{"compound": "Cs2Au", "space_group": "I4/mmm", "method": "r²SCAN+rVV10", "calculated density [g/cm3]": 4.55, "E_compound − E_competing phases [meV atom⁻¹]": 19, "atomization energy per atom [eV per atom]": 2.00, "DOS(EF) [per eV per atom]": 0.58}
{"compound": "FeSi-type PdAl", "method": "GGA-PBEsol", "volume per atom [Å^3/atom]": 14.3}
{"compound": "cubic manganese hexafluorozirconate", "experimental value": "density = 3.177 g/cm³ (cubic, ordered ReO3 type, X-ray density)", "method": "r²SCAN+U", "calculated density [g/cm3]": 3.08, "E_compound − E_competing phases [meV atom⁻¹]": 5}
{"compound": "Ir2TeI4", "space_group": "P-1", "method": "r²SCAN+D4", "calculated density [g/cm3]": 7.73, "E_compound − E_competing phases [meV atom⁻¹]": 26}